Calculated properties

K3Nd2YSe6 (C2/m, #12) by r2SCAN+rVV10 shifted to the HSE06 gap => refractive index at 589 nm (perpendicular to the ab plane) 2.31, refractive index at 589 nm (along b) 2.49, refractive index at 589 nm (along a) 2.49
Hg2Ge2AsP3 (C2, #5) by HSE06 => calculated band gap 0.49 eV